DFT results

Calculations on Cd4Pb3S6Se in R3m with PBEsol yield a m$_{h}$* (harmonic average over directions) of 1.281 m₀.

With PBEsol, we obtain for Zn$_{2}$Mg$_{4}$S$_{3}$Te$_{3}$ in P3m1 (fixed Cd$_{4}$Zn$_{2}$S$_{3}$Te$_{3}$ cell) a m$_{h}$* (harmonic average over directions) of 0.349 m₀, a G$_{Hill}$ of 18.45 GPa, a polycrystalline Young's modulus (Hill) of 48.13 GPa, a C$_{11}$ of 73.29 GPa and a C$_{12}$ of 28.68 GPa.

With r²SCAN, we obtain for Zn$_{2}$Mn$_{2}$HgSTe$_{4}$ in P1 a m$_{h}$* (harmonic average over directions) of 0.247 m₀ and a maximum site-projected spin moment of 4.410 μB.

With r²SCAN, we obtain for GaInS$_{2}$Se in Cm a m$_{h}$* (harmonic average over directions) of 0.899 m₀, a G$_{Hill}$ of 16.31 GPa, a polycrystalline Young's modulus (Hill) of 41.50 GPa, an isotropic Poisson ratio (VRH) of 0.272 and a polycrystalline longitudinal sound velocity of 3.472 km s⁻¹.

With mBJ, we obtain for BeCdSSe in R3m a m$_{h}$* (harmonic average over directions) of 0.518 m₀.

Calculations on Zn$_{2}$SiO$_{4}$ in I$\bar{4}$2m with r2SCAN+D3(BJ)-ATM yield a m$_{h}$* (harmonic average over directions) of 1.758 m₀.

Calculations on TaIrSn in F-43m with PBEsol yield a m$_{h}$* (harmonic average over directions) of 0.691 m₀, a G$_{Hill}$ of 80.32 GPa, a polycrystalline Young's modulus (Hill) of 212.3 GPa, a C$_{11}$ of 294.3 GPa and a C$_{12}$ of 150.6 GPa.

With optB88-vdW, we obtain for HfO$_{3}$ in Cmcm (+1% biaxial strain parallel to (010)) (remark: doubtful) a m$_{h}$* (harmonic average over directions) of 3.106 m₀.

Calculations on Zn$_{3}$Hg$_{3}$S$_{4}$Se$_{2}$ in P3m1 with r²SCAN yield a m$_{h}$* (harmonic average over directions) of 0.245 m₀.

With SCAN, we obtain for Be$_{2}$KBO$_{3}$Br$_{2}$ in R32 a m$_{h}$* (harmonic average over directions) of 1.562 m₀.

With PBEsol, we obtain for Mg$_{2}$BaP$_{2}$O$_{8}$ in P$\bar{3}$ (-3% biaxial strain parallel to (0001)) (remark: doubtful) a m$_{h}$* (harmonic average over directions) of 4.396 m₀.

With GLLB-SC, we obtain for AlMg$_{2}$NaSeS$_{3}$ in Cm (+2% (010) biaxial strain, out-of-plane dimension fixed) (remark: doubtful) a m$_{h}$* (harmonic average over directions) of 2.236 m₀.

Calculations on C$_{10}$H$_{10}$Br$_{2}$O$_{2}$ in Cc (under 2 GPa) with r2SCAN+rVV10 yield a m$_{h}$* (harmonic average over directions) of 2.062 m₀.

Calculations on KNa4I5 in R-3m with LDA yield a m$_{h}$* (harmonic average over directions) of 0.769 m₀.

Calculations on TaCsOCl$_{4}$ in C2 with TASK (remark: doubtful) yield a m$_{h}$* (harmonic average over directions) of 2.274 m₀.

With PBEsol, we obtain for Fr3Rb2AgSbP in R3m (on the lattice of Fr3K2AgSbP) a m$_{h}$* (harmonic average over directions) of 0.856 m₀.

Calculations on Tl$_{2}$NaKCl$_{8}$ in I$\bar{4}$ (-3% uniaxial deformation along [100]) with GLLB-SC (remark: doubtful) yield a m$_{h}$* (harmonic average over directions) of 2.149 m₀.

Calculations on CrSc$_{2}$H$_{6}$ in Fm$\bar{3}$m with PBEsol yield a m$_{h}$* (harmonic average over directions) of 3.250 m₀, a G$_{Hill}$ of 80.38 GPa, a polycrystalline Young's modulus (Hill) of 194.6 GPa, a C$_{11}$ of 265.2 GPa and a C$_{12}$ of 35.40 GPa.

With HLE16, we obtain for ZrCdF$_{6}$ in Cmme a m$_{h}$* (harmonic average over directions) of 3.442 m₀.